crystal  symmetry  functional  result
Bi₃Ca₂In₂  C2/m, no. 12  r²SCAN+rVV10  average Bader volume of Ca 16.3 Å^3; average Bader volume of In 28.9 Å^3; average Bader volume of Bi 46.6 Å^3
η-CCr₃Nb₃  -  DFT (r2SCAN)  average Bader volume of Nb 14.3 Å^3; average Bader volume of Cr 13.7 Å^3; average Bader volume of C 11.1 Å^3
Ba₅PdSe₄  I4/mmm, no. 139  r²SCAN+rVV10  average Bader volume of Ba 28.6 Å^3; average Bader volume of Pd 41.3 Å^3; average Bader volume of Se 42.9 Å^3
B₁₀Ni₁₉Tb₃  C2/m, no. 12  DFT (r2SCAN)  average Bader volume of Tb 14.4 Å^3; average Bader volume of Ni 10.7 Å^3; average Bader volume of B 7.8 Å^3
Mg3Ni7As4  C2/m  DFT (r2SCAN)  average Bader volume of Mg 5.6 Å^3; average Bader volume of Ni 13.6 Å^3; average Bader volume of As 20.0 Å^3
HfNiCuAl  P63mc  DFT (r2SCAN)  average Bader volume of Hf 13.8 Å^3; average Bader volume of Ni 18.9 Å^3; average Bader volume of Cu 17.2 Å^3; average Bader volume of Al 8.4 Å^3
CeGe₄Ni₉  I4/mcm, no. 140  DFT (r2SCAN)  average Bader volume of Ce 19.6 Å^3; average Bader volume of Ni 11.8 Å^3; average Bader volume of Ge 14.0 Å^3
CoFe₃Sc₂  P6₃/mmc, no. 194  DFT (r2SCAN)  average Bader volume of Sc 11.1 Å^3; average Bader volume of Fe 16.1 Å^3; average Bader volume of Co 16.7 Å^3
FeMnNbSn  F4̄3m, no. 216  DFT (r2SCAN)  average Bader volume of Nb 15.8 Å^3; average Bader volume of Mn 13.3 Å^3; average Bader volume of Fe 13.6 Å^3; average Bader volume of Sn 19.4 Å^3
Pd12Ag3Ge  P4/mmm  DFT (r2SCAN)  average Bader volume of Pd 15.5 Å^3; average Bader volume of Ag 15.0 Å^3; average Bader volume of Ge 13.1 Å^3
BaLa₃Se₄  P6₃/mmc, no. 194  r²SCAN+rVV10  average Bader volume of Ba 28.9 Å^3; average Bader volume of La 23.6 Å^3; average Bader volume of Se 34.5 Å^3
C₉H₁₃N₃OSSn  P2₁, no. 4  r²SCAN+rVV10  average Bader volume of N 17.3 Å^3; average Bader volume of H 7.2 Å^3; average Bader volume of Sn 16.7 Å^3; average Bader volume of C 11.0 Å^3; average Bader volume of O 15.9 Å^3; average Bader volume of S 26.5 Å^3